[r2SCAN meta-GGA] SrZnP₁₄ (Pnma, orthorhombic): electron DOS mass mde = 3.6 m_0, CB effective density of states at 300 K = 1.7e+20 per cm³, energy offset of the second conduction band from the first = 0.00 eV, hole effective mass = 2.1 m_0, hole DOS effective mass = 1.8 m_0, effective DOS Nv (T = 300 K) = 5.9e+19 per cm³
[r2SCAN meta-GGA] La₂RhAuCd₄ (Amm2, orthorhombic): plasma energy = 3.22 eV, vF,rms = 4.73 ×10⁵ m/s, ρλ = 23.9 ×10⁻¹⁶ Ω m², lowest plasma frequency ωp = 2.15 eV, largest principal value of ωp = 4.15 eV, ρ × λ (best axis) = 14.7 ×10⁻¹⁶ Ω m²
[r2SCAN meta-GGA] molybdenum pentoxide (I-4, tetragonal) (remark: the magnetic order is undecided): largest site-resolved magnetic moment = 0.53 Bohr magnetons, magnetization = 0.03 T, magnitude of the spin polarisation P at the Fermi energy = 9 %, min(E_non-FM) − EFM = 2 meV per magnetic atom
[WC] AuAg (P-6m2): electronic DOS in a window of about ±0.2 eV centered on the Fermi energy = 0.288 states/eV per atom, average vF = 12.99 10⁵ m/s